First-principles data

r2SCANh gives rhombohedral AlLaO3 [R-3c] a total magnetic moment of 0.00 μB/formula unit.
r2SCAN predicts that Ga2MgLi6 [R-3m] has a total magnetic moment of 0.00 μB per formula unit.